Calculations on a Sn-on-Mg antisite defect in Ag₂MgSnS₄ (space group P-42m) (optimal growth conditions for forming the defect) with r²SCAN with HSE06 band edges (remark: further charges may be stable) yield an E_f(q = +2, EF = E_VBM) of -0.56 eV, an E_f(q = +1, EF = E_VBM) of 0.22 eV and an E_f(q = 0, EF = E_VBM) of 1.08 eV.
With r²SCAN+rVV10 with HSE06 band edges, we obtain for a vacant S site in Zr₂SeS₃ (space group C2/m) (4i, frac. coords. 0.37 0 0.05, growth conditions minimizing the defect's E_form) (remark: further charges may be stable) an E_f(q = +2, EF = E_VBM) of -0.46 eV, an E_f(q = +1, EF = E_VBM) of 0.83 eV and an E_f(q = 0, EF = E_VBM) of 2.16 eV.
Calculations on a Cu self-interstitial in 3R-YCuO₂ (optimal growth conditions for forming the defect) with r²SCAN with HSE06 band edges yield an E_f(q = +1, EF = E_VBM) of 0.00 eV, an E_f(q = 0, EF = E_VBM) of 2.52 eV and an E_f(q = -1, EF = E_VBM) of 5.37 eV.
With r²SCAN with HSE06 band edges, we obtain for a vanadium self-interstitial in α-Mg₂V₂O₇ (optimal growth conditions for forming the defect) an E_f(q = -1, EF = E_VBM) of 6.77 eV.